r²SCAN+rVV10 with HSE06 band edges predicts that SrO(100) contacted by V6Si5(010) (remark: this method failed a lab check: a barrier's change between two metals on one substrate) has a Schottky barrier height for electrons of 0.934 eV and a Schottky barrier height for holes of 3.84 eV.
r²SCAN with HSE06 band edges gives PtBi on InGaAs2(110) (remark: this method failed its lab check) a Schottky barrier height for electrons of -0.02 eV and a Schottky barrier height for holes of 0.54 eV.
r²SCAN with HSE06 band edges predicts that the N-terminated diamond(110)/YPd3 interface (remark: this method failed its lab check) has a Schottky barrier height for electrons of 2.38 eV and a Schottky barrier height for holes of 2.91 eV.
r²SCAN with HSE06 band edges gives the Si(100)/Ni3Si interface, with Ti segregated at the interface (remark: this method failed its lab check) a Schottky barrier height for electrons of 0.50 eV and a Schottky barrier height for holes of 0.62 eV.
r²SCAN+rVV10 with HSE06 band edges gives Cu2CdSiSe4(110) contacted by MoP2(010) (remark: this method failed a lab check: a barrier's change between two metals on one substrate) a Schottky barrier height for electrons of 0.91 eV and a Schottky barrier height for holes of 0.67 eV.
r²SCAN+rVV10 with HSE06 band edges gives P63/mmc CrSb(10-11) on P63/mmc BN(0001) (remark: this method failed a lab check: a barrier's change between two metals on one substrate) a Schottky barrier height for electrons of 1.63 eV and a Schottky barrier height for holes of 3.89 eV.
r²SCAN+rVV10 with HSE06 band edges gives cubic HfO2(111) contacted by Zn(0001) (remark: this method failed a lab check: a barrier's change between two metals on one substrate) a Schottky barrier height for electrons of 1.42 eV and a Schottky barrier height for holes of 4.01 eV.
r²SCAN+rVV10 with HSE06 band edges predicts that LaOCl(001) contacted by Ru5Si3(010) (remark: this method failed a lab check: a barrier's change between two metals on one substrate) has a Schottky barrier height for electrons of 1.44 eV and a Schottky barrier height for holes of 4.17 eV.
r²SCAN+rVV10 with HSE06 band edges predicts that AgGaSe2(110) contacted by CoSn(10-10) (remark: this method failed a lab check: a barrier's change between two metals on one substrate) has a Schottky barrier height for electrons of 0.353 eV and a Schottky barrier height for holes of 1.04 eV.
r²SCAN with HSE06 band edges gives CoSi2 on Si(110), with segregated Pt (remark: this method failed its lab check) a Schottky barrier height for electrons of 0.60 eV and a Schottky barrier height for holes of 0.52 eV.
r²SCAN+rVV10 with HSE06 band edges predicts that C2/c Cu6Sn5(110) on R-3m Ca2PI(10-11) (remark: this method failed a lab check: a barrier's change between two metals on one substrate) has a Schottky barrier height for electrons of 1.08 eV and a Schottky barrier height for holes of 1.24 eV.
r²SCAN+rVV10 with HSE06 band edges gives Fm-3m Pt(111) on P-3m1 Pr2O2S(01-11), fit 2 (remark: this method failed a lab check: a barrier's change between two metals on one substrate; 4f levels left out) a Schottky barrier height for electrons of 2.23 eV and a Schottky barrier height for holes of 1.65 eV.
r²SCAN+rVV10 with HSE06 band edges gives CaCd2Sb2(0001) contacted by TaSi2(0001) (remark: this method failed a lab check: a barrier's change between two metals on one substrate) a Schottky barrier height for electrons of 0.53 eV and a Schottky barrier height for holes of 0.05 eV.
r²SCAN with hybrid band edges predicts that a film of P0.6Ti0.4O2.3 on 4H-SiC (remark: a learned potential made the glass; this method failed a lab check: barrier for electrons) has a CBO (barrier for electrons) of 1.046 eV.
r²SCAN+rVV10 with HSE06 band edges gives 1L-SnO contacted by Pt(111) (remark: this method failed a lab check: a barrier's change between two contacts, against spectra) a Schottky barrier height for electrons of 1.753 eV and a Schottky barrier height for holes of 2.236 eV.
r²SCAN+rVV10 with HSE06 band edges gives Pmmn CuTe(001) on F-43m ZnSe(110) (remark: this method failed a lab check: a barrier's change between two metals on one substrate) a Schottky barrier height for electrons of 1.12 eV and a Schottky barrier height for holes of 1.22 eV.
r²SCAN+rVV10 with HSE06 band edges predicts that MgSiAs2(110) contacted by Ta(100) (remark: this method failed a lab check: a barrier's change between two metals on one substrate) has a Schottky barrier height for electrons of 0.833 eV and a Schottky barrier height for holes of 0.923 eV.
HSE06 gives Si substituting for Ga at the TiN(111)/GaN(10-10) interface (3.03×10¹⁴ cm⁻²) (remark: another sort of site lies lower; a lone dopant may differ; an idealized interface; the same calculation in r2SCAN failed its lab check on Si and Ge) an electron Schottky barrier height of 0.66 eV and a SBH for holes of 2.54 eV.
r²SCAN+rVV10 with HSE06 band edges predicts that Cu2CdGeTe4(001) contacted by Pd2B(010) (remark: this method failed a lab check: a barrier's change between two metals on one substrate) has a Schottky barrier height for electrons of 0.224 eV and a Schottky barrier height for holes of 0.302 eV.
r²SCAN with HSE06 band edges gives the AlGaN2(10-10)/ZrPt3 interface (remark: this method failed its lab check) a Schottky barrier height for electrons of 2.15 eV and a Schottky barrier height for holes of 2.03 eV.
r²SCAN with HSE06 band edges predicts that the SiGe(100)/YAu interface (remark: this method failed its lab check) has a Schottky barrier height for electrons of 0.23 eV and a Schottky barrier height for holes of 0.81 eV.
r²SCAN+rVV10 with HSE06 band edges gives 1L-HfS2 contacted by ZrTe2 (remark: this method failed a lab check: a barrier's change between two contacts, against spectra) a Schottky barrier height for electrons of 0.293 eV and a Schottky barrier height for holes of 1.76 eV.
r²SCAN with HSE06 band edges predicts that Zn on AlP(110) (remark: this method failed a lab check: a barrier's change between two contacts on one III–V crystal; this method failed a lab check: a barrier's change between two nitrides or other such compounds on Si or Ge) has a Schottky barrier height for electrons of 0.860 eV and a Schottky barrier height for holes of 1.40 eV.
r²SCAN+rVV10 with HSE06 band edges predicts that P-6m2 MoP(10-11) on Fm-3m MgO(100) (remark: this method failed a lab check: a barrier's change between two metals on one substrate) has a Schottky barrier height for electrons of 3.36 eV and a Schottky barrier height for holes of 3.33 eV.